Simulation summary

| Crystal | Space group | Theory | Result |
|---|---|---|---|
| mercury(II) telluride | Pnnm, #58 | r2SCAN+rVV10 | magnetic moment 0.00 Bohr magnetons per atom |
| Hf7O16Si | P1, #1 | r²SCAN | calculated band gap Eg 4.97 eV |